Calculated properties

| crystal | symmetry | functional | remark | calculated onset above band gap [eV] | onset of direct absorption at 10 per μm [eV] | direct absorption at 589 nm [per μm] | efficiency of an ideal solar cell 0.5 μm thick by direct absorption [%] |
|---|---|---|---|---|---|---|---|
| C11H10Cl2N2NiO | P-1 | r2SCAN+rVV10 shifted to the HSE06 gap | - | 0.59 | 4.29 | 0.00 | 3.9 |
| K3CdF7 | Cm | r2SCAN shifted to the HSE06 gap | - | 0.03 | 4.67 | 0.00 | 3.7 |
| Li2CeHgSe4 | P2/m | r2SCAN shifted to the HSE06 gap | - | 0.14 | 1.44 | 10 | 27.0 |
| Hg₅At₂ | C2/m, no. 12 | r2SCAN shifted to the HSE06 gap + SOC | - | 0.51 | 1.26 | 52 | 0.9 |
| MgZn₂IrO₆ | R3, no. 146 | r2SCAN shifted to the HSE06 gap | - | 0.15 | 1.86 | 21 | 26.2 |
| BaY2Se4 | Cmcm | r2SCAN+rVV10 shifted to the HSE06 gap | - | 0.71 | 3.37 | 0.13 | 10.3 |
| WMo₃Te₆Se₂ | P3m1, no. 156 | r2SCAN+rVV10 shifted to the HSE06 gap | - | 0.90 | 1.61 | 32 | 5.0 |
| Tl2PbI2Cl2 | I4/mmm | r2SCAN shifted to the HSE06 gap + SOC | - | 0.00 | 3.04 | 2.7 | 21.4 |
| C22H12S4 | C2/c | r2SCAN+rVV10 shifted to the HSE06 gap | - | 0.11 | 2.19 | 0.00 | 16.0 |
| CsSmHgTe3 | Cmcm | r2SCAN+rVV10 shifted to the HSE06 gap | 4f levels left out | 0.18 | 2.66 | 3.3 | 23.7 |
| AgCd₂GaS₄ | Pmn2₁, no. 31 | r2SCAN shifted to the HSE06 gap | - | 0.09 | 3.73 | 0.00 | 15.9 |
| Ba₂SrCu₂HgO₆ | P4/mmm, no. 123 | r2SCAN shifted to the HSE06 gap | - | 0.96 | 2.63 | 0.00 | 6.0 |